Task: estimate the MACE-MPA-0 (machine-learned potential) result for the Ag-Zn-Ga compound Ag2ZnGa in Cmmm, orthorhombic.
Answer: lowest zone-centre optic mode frequency (negative when imaginary) 26.69 cm^-1

Q: What does DFT-HSE06 give for the Sr-Ru-Ga compound Sr2RuGa in R3m, rhombohedral (+0.75% (0001) biaxial strain)?
A: The lowest zone-centre optic mode frequency (negative when imaginary) is 70.95 cm^-1.

Task: estimate the PET-OMat-S+D3(BJ) (machine-learned potential) result for SbNS2F6 in C2/m, monoclinic (at a pressure of 3 GPa).
Answer: lowest zone-centre optic mode frequency (negative when imaginary) 63.74 cm^-1

Q: What does MACE-MPA-0 (machine-learned potential) give for the Nb-Mn-Sn compound Nb2Mn3Sn in R-3m, rhombohedral?
A: The lowest zone-centre optic mode frequency (negative when imaginary) is 113.2 cm^-1.

Q: What does MACE-MPA-0 (machine-learned potential) give for the magnesium cadmium oxide MgCd4O5 in I-4, tetragonal (uniaxial strain ε = -0.75% along [001])?
A: The lowest zone-centre optic mode frequency (negative when imaginary) is 80.25 cm^-1.

Task: estimate the DFT-PBEsol result for CdBe4S2Se3 in Imm2 (-1.5% uniaxial strain along [010]).
Answer: lowest zone-centre optic mode frequency (negative when imaginary) 48.01 cm^-1, average ε_∞ 6.286 and isotropically averaged refractive index n(λ → ∞) 2.507

Q: What does DFT-r2SCAN give for hcp Ni (+3% shear deformation between [1-100] and [11-20])?
A: The lowest zone-centre optic mode frequency (negative when imaginary) is 104.5 cm^-1.

Q: What does GFN1-xTB (tight binding) give for Al5P4Sb in I-4, tetragonal?
A: The lowest zone-centre optic mode frequency (negative when imaginary) is 91.26 cm^-1.

Q: What does DFT-PBEsol give for the Sc-Cd-Ni compound ScCdNi4 in F-43m, cubic (uniaxial strain ε = +1% along [001])?
A: The lowest zone-centre optic mode frequency (negative when imaginary) is 130.4 cm^-1.

Task: estimate the HSE06+D3(BJ) result for AuAsSe in Cm.
Answer: lowest zone-centre optic mode frequency (negative when imaginary) 68.51 cm^-1

Q: What does DFT-PBEsol give for the V-Cr-W compound V3Cr2W7 in Immm, orthorhombic (+3.6% biaxial strain parallel to (100), zero out-of-plane strain)?
A: The lowest zone-centre optic mode frequency (negative when imaginary) is 106.9 cm^-1.

Q: What does PBEsol+D3(BJ) give for the rubidium potassium lithium selenide RbKLi2Se2 in P4mm, tetragonal?
A: The lowest zone-centre optic mode frequency (negative when imaginary) is 82.60 cm^-1.

Task: estimate the DFT-r2SCAN result for PdNiF6 in R-3 (+0.75% shear strain between [0001] and [11-20]).
Answer: lowest zone-centre optic mode frequency (negative when imaginary) 161.3 cm^-1

Task: estimate the rVV10 result for Hf3Sn2SSe9 in P3m1.
Answer: lowest zone-centre optic mode frequency (negative when imaginary) 11.17 cm^-1

Q: What does DFT-HSE06 give for the strontium copper sulfide Sr2CuS3 in Immm, orthorhombic?
A: The lowest zone-centre optic mode frequency (negative when imaginary) is 74.97 cm^-1.

Task: estimate the DFT-PBEsol result for the Sc-Rh-Ni-Ga compound ScRhNiGa in F-43m, cubic.
Answer: lowest zone-centre optic mode frequency (negative when imaginary) 148.0 cm^-1